Computed values

Within r2SCAN, SrIr₂As₂ [P3₂21, No. 154] is found to have a unit cell volume of 310.7 Å³ and a number of atoms in the cell of 15.
Cs2NaLi2Br5 [P-1] was studied in r2SCAN, where its unit cell volume equals 677.2 Å³ and its number of atoms in the cell equals 20.
Within HSE06+D3, hexagonal P₄O₁₀ [R3c, No. 161] is found to have a unit-cell volume (hexagonal axes, 84 atoms) of 1165 Å³.
Mn2O3 [Ia-3] was studied in r²SCAN+U, where its cell volume V equals 847.2 Å³ and its number of formula units Z equals 16.